DFT results

Calculations on the cesium strontium fluoride Cs$_{2}$SrF$_{4}$ (I4/mmm, No. 139) (-0.5% (001) biaxial strain) with PET-OMAD-S+D3(BJ) (machine-learned potential) yield a lowest optical phonon frequency at Γ (imaginary shown as negative) of 25.84 cm^-1.